According to r2SCAN+rVV10, alpha-bismuth triselenide has a thermal pressure slope ∂P_th/∂T along a at 300 K of 1.8 MPa/K, a b-axis thermal pressure coefficient at 300 K of 1.8 MPa/K and a temperature derivative of thermal pressure in the c direction at 300 K of 1.1 MPa/K.

According to r²SCAN, tantalum(V) nitride (Ta₃N₅) (Cmcm) has a thermal pressure slope ∂P_th/∂T along a at 300 K of 3.4 MPa/K, a b-axis thermal pressure coefficient at 300 K of 2.4 MPa/K and a temperature derivative of thermal pressure in the c direction at 300 K of 3.5 MPa/K.